Calculated properties

Within DFT-r2SCAN, Ti3VNi2 [Pmma, no. 51] is found to have a formation energy of -0.25 eV/atom.
Within r2SCAN, corrected for spin-orbit coupling, molybdenum(II) iodide [Cmce, no. 64] is found to have a formation energy of -0.46 eV/atom. In experiments on it, the formation enthalpy is -105 kJ/mol.
Within DFT-r2SCAN, Tl2MgRh3F12 [R-3m] is found to have a formation energy of -2.12 eV/atom.
Mg4IrCu [I422, no. 97] was studied in DFT-r2SCAN, where its formation energy equals -0.28 eV/atom.
Within DFT (LDA), Ta2MoAlN2 [P4/nmm, no. 129] is found to have a formation energy of -0.91 eV/atom.
Within DFT (LDA), Ge2Si2C [Imm2, no. 44] (remark: doubtful: it includes the strain energy of another functional's geometry) is found to have a formation energy of 0.41 eV/atom.
Nb2CrIr [P4/mmm, no. 123] was studied in r2SCAN-L (remark: doubtful: it includes the strain energy of another functional's geometry), where its formation energy equals -0.23 eV/atom.
Within rVV10, Pd2Sn2Se5S [Cm] is found to have a formation energy of -0.31 eV/atom.